With r²SCAN, we obtain for CoGa (No. 166) a unit cell volume (hexagonal axes, 6 atoms) of 69.00 Å³.
With PET-OMat-S (machine-learned potential), we obtain for LaRu2P2 (I4/mmm) a unit cell volume (Z = 2) of 178.0 Å³.
Calculations on Ga₄BSb₅ (No. 44) with PET-OMAD-S (machine-learned potential) yield a cell volume V of 519.8 Å³ and a number of atoms in the cell of 20.
Calculations on Zn₃CdAl₄As₄O₄ (No. 1) with r²SCAN+rVV10 yield a unit cell volume of 268.6 Å³, a number of atoms in the cell of 16 and a volume per atom of 16.79 Å³.